{"formula": "PdNi2InSb", "sg": "P3m1", "case": "+1% isotropic strain within the (0001) plane", "xc": "DFT (PBEsol)", "volume [Å³/atom]": 16.3}